Calculated properties

KPt$_2$Ga (space group P-3m1) was studied in r²SCAN, where its unit cell volume equals 107.2 Å³ and its number of atoms in the cell equals 4.